Calculated properties

- Sc4Fe3Pd (space group No. 65): r2SCAN unit cell volume 275.6 Å³, number of atoms in the cell 16, volume per atom 17.22 Å³
- KSb (space group P21/c): r2SCAN unit cell volume 618.7 Å³, number of formula units Z 8, volume per atom 38.67 Å³